With PBEsol, we obtain for Heusler YbAu₂In a conventional cell volume (Z = 4) of 325.0 Å³. With vdW-DF3-opt2, we obtain for Ti3SiC2 (space group P63/mmc) a conventional cell volume (Z = 2) of 142.8 Å³ and a volume per atom of 11.90 Å³. Calculations on PtPd2CoSi4 (space group Pm) with LDA yield a conventional cell volume (8 atoms) of 108.7 Å³. With r2SCAN, we obtain for Ti3Cu4Ga4 (space group Immm) a conventional cell volume (22 atoms) of 312.0 Å³. Calculations on GeSi₅ (space group Pbam, orthorhombic) with r2SCAN+rVV10 yield a conventional cell volume of 502.6 Å³ and a number of atoms in the cell of 24. Calculations on ScZr₂Mg (space group I4̄m2, tetragonal) with HSE06 yield a conventional cell volume of 182.7 Å³, a number of atoms in the cell of 8 and a volume per atom of 22.83 Å³. Calculations on TaZn₂Al (space group P4/mmm, tetragonal) with r2SCAN yield a conventional cell volume of 59.61 Å³ and a number of formula units Z of 1. With r2SCAN, we obtain for Al₂TeS (space group Fmmm, orthorhombic) a conventional cell volume of 823.4 Å³ and a number of formula units Z of 8. With HSE06, we obtain for SrCu₂GeSb₂ (space group P3̄m1, trigonal) a conventional cell volume (Z = 1) of 137.7 Å³. Calculations on V₂O₅ (space group P4mm, tetragonal) with HSE06 yield a conventional cell volume (Z = 2) of 196.8 Å³ and a volume per atom of 14.06 Å³. Calculations on NbS₂ (space group P6̄m2, hexagonal) with rev-vdW-DF2 yield a conventional cell volume (Z = 1) of 62.04 Å³ and a volume per atom of 20.68 Å³. Calculations on β-Y₂NCl₃ with PBEsol yield a conventional cell volume of 533.5 Å³ and a number of formula units Z of 4. Calculations on KFe₂I₈ (space group C2/m, monoclinic) with r2SCAN+U+rVV10 yield a conventional cell volume of 1006 Å³ and a number of atoms in the cell of 22. Calculations on γ-MoC (space group P-6m2) with PET-OMAD-S (machine-learned potential) yield a conventional cell volume (2 atoms) of 20.33 Å³ and a volume per atom of 10.16 Å³. With r2SCAN+rVV10, we obtain for In5Te6 (space group C2/m) a conventional cell volume of 668.8 Å³, a number of atoms in the cell of 22 and a volume per atom of 30.40 Å³. Calculations on InAlAsSb (space group R3m) with PET-OMAD-S (machine-learned potential) yield a conventional cell volume (hexagonal axes) of 343.0 Å³ and a number of formula units Z of 3.